DFT results

r2SCAN gives Be₂HfNb₄P [I4/mcm, No. 140] a cell volume V of 485.8 Å³ and a number of formula units Z of 4.
MACE-MPA-0 (machine-learned potential) gives AuTa₄ [Fmmm, No. 69] a cell volume V (Z = 4) of 363.1 Å³.
r2SCAN predicts that GeLaN₂ [C2/c, No. 15] has a cell volume V of 1026 Å³ and a number of atoms in the cell of 64.
LDA predicts that Sn3CSi [R3m] has a cell volume V (hexagonal axes) of 663.0 Å³ and a number of atoms in the cell of 30.
SevenNet-l3i5 (machine-learned potential) predicts that CuInS [Cmme, No. 67] (remark: doubtful: it relaxed to a cell whose proportions differ from the given one's by over 8%) has a cell volume V (12 atoms) of 339.3 Å³.
SevenNet-l3i5 (machine-learned potential) predicts that Hf₂O₈TiV [Imm2, No. 44] has a cell volume V of 278.6 Å³ and a number of atoms in the cell of 24.
r2SCAN gives BHf₄Ni [C2/m, No. 12] a cell volume V of 410.2 Å³ and a number of formula units Z of 4.
HSE06 predicts that CaS₂ [Immm, No. 71] has a cell volume V (Z = 2) of 141.2 Å³.